Calculated properties

Calculations on the Pu-Fe-Al compound PuFeAl2 in No. 63 with r2SCAN, at 300 K with vibrations yield a r2SCAN volume at room temperature including vibrational effects of 17.59 Å³/atom.